| Formula | Symmetry | Functional | Intraband plasma frequency [eV] |
|---|---|---|---|
| Ba4PtCd3 | Im-3m, no. 229 | r2SCAN+rVV10, from the optical spectrum | 4.25 |
| YNiSi | I41md, no. 109 | r2SCAN, from the optical spectrum | 4.14 |